First-principles data

formula, symmetry, functional, remark, result
CaPdN, P42/mmc, r2SCAN, -, unit cell volume 99.78 Å³; number of atoms in the cell 6; volume per atom 16.63 Å³
C6H8N10O10, P-1, r2SCAN+D3(BJ), doubtful: the cell isn't fully relaxed, unit cell volume (Z = 1) 335.1 Å³
Pt2Si3, P63/mmc, r2SCAN, -, unit cell volume (Z = 2) 159.0 Å³
SrPb4Se5, Immm, r2SCAN, -, unit cell volume 596.7 Å³; number of formula units Z 2
Ni2CuAl, I-4m2, r2SCAN, -, unit cell volume (8 atoms) 90.49 Å³
NbSiC2, P3m1, r2SCAN, -, unit cell volume 97.91 Å³; number of formula units Z 2
SrBeGe2S6, P1, r2SCAN, -, unit cell volume (10 atoms) 218.5 Å³; volume per atom 21.85 Å³
TiW3, Fm-3m, r2SCAN, -, unit cell volume 252.3 Å³; number of atoms in the cell 16; volume per atom 15.77 Å³
Ag2FeCuP2O8, P-4, HSE06, doubtful: it relaxed to a cell whose proportions differ from the given one's by over 8%, unit cell volume 197.4 Å³; number of atoms in the cell 14
Li2PtSb, F-43m, PBE, -, unit cell volume 257.3 Å³; number of formula units Z 4; volume per atom 16.08 Å³
NaZn2AlSe4, Ama2, PET-OMAD-S (machine-learned potential), -, unit cell volume 780.7 Å³; number of atoms in the cell 32
Zr3Ti2Si3, P63/mcm, r2SCAN, -, unit cell volume (Z = 2) 280.3 Å³
AuGeTe, Pmn21, r2SCAN+D4, -, unit cell volume 155.2 Å³; number of atoms in the cell 6
Cd2InSbO2, I4/mmm, WC, -, unit cell volume 221.4 Å³; number of atoms in the cell 12; volume per atom 18.45 Å³
Ba3Au2In7, R-3m, r2SCAN, -, unit cell volume (hexagonal axes) 1020 Å³; number of atoms in the cell 36
Hf2Ge3Se, Cmcm, r2SCAN+rVV10, -, unit cell volume (24 atoms) 435.1 Å³